First-principles data

| formula | symmetry | case | theory | remark | result |
|---|---|---|---|---|---|
| BaSrZnWO6 | Fm-3m | substitutionally disordered alloy | hybrid DFT (HSE06) | The cell didn't keep the structure that is given, since the atoms of one kind of site moved 0.11 Å together, so its values are those of a distorted form | gaps to the conduction edge at other points (Γ) 4.79 eV |
| ZnSn0.375Ge0.625As2 | I-42d | substitutionally disordered alloy | hybrid DFT (HSE06) | - | gaps to the conduction edge at other points (zone-boundary point k = (0.5, 0.5, 0)) 1.29 eV |
| WS1.487O0.513 | R3m | substitutionally disordered alloy | hybrid DFT (HSE06) | - | gaps to the conduction edge at other points (near k = (0.17, 0.17, 0)) 1.81 eV |
| Cd0.75Zn0.25GeP2 | I-42d | substitutionally disordered alloy | hybrid DFT (HSE06) | - | gaps to the conduction edge at other points (zone-boundary point k = (0.5, 0.5, 0)) 1.94 eV; gaps to the conduction edge at other points (near k = (0.14, 0, 1)) 2.02 eV |
| Hf0.25Zr0.75Se3 | P21/m | substitutionally disordered alloy | hybrid DFT (HSE06) | - | gaps to the conduction edge at other points (zone-boundary point k = (0.5, 0, −0.5)) 1.09 eV; gaps to the conduction edge at other points (zone-boundary point k = (0, 0, 0.5)) 1.31 eV |
| AlNb0.5Ta0.5O4 | C2/m | substitutionally disordered alloy | hybrid DFT (HSE06) | - | gaps to the conduction edge at other points (zone-boundary point k = (0, 0, 0.5)) 5.31 eV; gaps to the conduction edge at other points (near k = (0.83, 0, −0.17)) 5.40 eV; gaps to the conduction edge at other points (near k = (0.03, 0.43, 0.48)) 5.62 eV |
| Sb2S1.5Se1.5 | Pnma | substitutionally disordered alloy | hybrid DFT (HSE06) | - | gaps to the conduction edge at other points (zone-boundary point k = (0.5, 0, 0)) 1.83 eV; gaps to the conduction edge at other points (near k = (0.04, 0.28, 0.01)) 1.91 eV |